Calculated properties

NaBH4 in P42/nmc, No. 137, Ca_Na defect
functional: r2SCAN with HSE06 band edges
0–0 transition energy for hole capture starting from charge state 0: 6.44 eV
Franck–Condon shift for hole capture at charge 0: 0.56 eV
average phonon energy ⟨ħω⟩ for hole trapping at a defect of charge 0: 110 meV
Huang–Rhys factor S (lower bound, hole capture, q = 0): 5.1
classical hole capture barrier from the configuration coordinate diagram (initial charge 0): 15.36 eV
PL band maximum ħω_max for radiative capture of a VBM hole in charge state 0: 5.88 eV

AgBSe2 in I-42d, No. 122, As_Se defect
functional: r2SCAN with HSE06 band edges
E_ZPL (electron capture, initial charge 0): 1.67 eV
Franck–Condon relaxation energy on electron trapping by the 0 charge state: 0.13 eV
average phonon energy for electron capture in charge state 0: 43 meV
classical ΔE_b for nonradiative electron capture at charge 0: 4.62 eV
photoluminescence peak energy for radiative recombination of a conduction-band electron with the defect in charge state 0: 1.54 eV
luminescence band width at room temperature for capture of an electron by the defect with charge 0: 0.21 eV